Within r2SCAN+rVV10, trigonal ZrTeS in P-3m1 is found to have a unit-cell volume (Z = 2) of 159.7 Å³.
rhombohedral ReCu₂Cl₆ in R-3 was studied in rVV10 (remark: not the ground state), where its unit-cell volume (hexagonal axes) equals 590.5 Å³ and its number of formula units Z equals 3.
Within MEAM (force field), rhombohedral nitinol in R-3m (remark: doubtful: it relaxed to a cell whose proportions differ from the given one's by over 8%) is found to have a unit-cell volume (hexagonal axes, Z = 3) of 84.86 Å³ and a volume per atom of 14.14 Å³.
monoclinic ordered NiTe₀.₂₅S₀.₇₅ in Pm was studied in r2SCAN+rVV10, where its unit-cell volume (8 atoms) equals 136.5 Å³ and its volume per atom equals 17.06 Å³.
Within DFT (r2SCAN), tetragonal Y₅Ru₃ in P4/mmm is found to have a unit-cell volume (Z = 2) of 380.6 Å³ and a volume per atom of 23.79 Å³.
Within DFT (PBEsol), antifluorite magnesium germanide in Fm-3m is found to have a unit-cell volume of 257.1 Å³ and a number of atoms in the cell of 12.
Ni9Sn2Bi2 in I4mm was studied in DFT (r2SCAN), where its unit-cell volume equals 380.1 Å³, its number of atoms in the cell equals 26 and its volume per atom equals 14.62 Å³.
trigonal RbCoGaF₆ in P312 was studied in DFT (r2SCAN), where its unit-cell volume (9 atoms) equals 146.2 Å³.
Within r2SCAN+D3(BJ), rhombohedral BiAsSeTe₂ in R3m is found to have a unit-cell volume (hexagonal axes, Z = 3) of 441.8 Å³.
Within DFT (PBEsol), trigonal cesium bismuth molybdate in P-3m1 is found to have a unit-cell volume (12 atoms) of 261.4 Å³ and a volume per atom of 21.79 Å³.
Within PET-MAD-S 1.6+D3(BJ) (machine-learned potential), ZnBr2 in P-3m1 is found to have a unit-cell volume of 74.97 Å³ and a number of formula units Z of 1.
orthorhombic BaScAlO₄ in Imma was studied in DFT (r2SCAN), where its unit-cell volume (Z = 4) equals 381.5 Å³.
Within DFT (PBEsol), orthorhombic Be₂Zn₂STe₃ in Pmm2 is found to have a unit-cell volume of 181.6 Å³ and a number of formula units Z of 1.
orthorhombic HfZr₂₃N₁₂ in Pmm2 was studied in DFT (r2SCAN), where its unit-cell volume equals 579.6 Å³, its number of atoms in the cell equals 36 and its volume per atom equals 16.10 Å³.
rhombohedral Y₃MgAu₄ in R-3m was studied in DFT (r2SCAN), where its unit-cell volume (hexagonal axes, Z = 3) equals 526.6 Å³.
monoclinic Nb₂Zr₂Se₇Te in Pm was studied in r2SCAN+D3(BJ), where its unit-cell volume equals 289.7 Å³ and its number of formula units Z equals 1.
Within PET-OMat-S (machine-learned potential), FePdNi in Ama2 is found to have a unit-cell volume of 154.2 Å³ and a number of formula units Z of 4.
Within DFT (PBEsol), monoclinic Mg₂RhAlIn₂ in C2/m is found to have a unit-cell volume (12 atoms) of 232.0 Å³.
Within r2SCAN+SOC, orthorhombic Al₂Ga₂N₂PAs in Fmm2 is found to have a unit-cell volume (32 atoms) of 498.3 Å³ and a volume per atom of 15.57 Å³.
monoclinic LiMgAlH₆ in P2 was studied in DFT (r2SCAN), where its unit-cell volume equals 161.5 Å³, its number of atoms in the cell equals 18 and its volume per atom equals 8.970 Å³.
Sb in P63/mmc was studied in MS2, where its unit-cell volume equals 56.72 Å³ and its number of atoms in the cell equals 2.
Within DFT (r2SCAN), monoclinic Ba₄BiAuGa₆Se₁₀S₆ in Pm is found to have a unit-cell volume (28 atoms) of 808.9 Å³.
Within DFT (r2SCAN), orthorhombic Y₅NiGaPb in Fmmm is found to have a unit-cell volume (Z = 8) of 1672 Å³.
monoclinic Hf₇ZrC₄S₂O₂ in Pm was studied in DFT (PBEsol), where its unit-cell volume equals 213.0 Å³ and its number of formula units Z equals 1.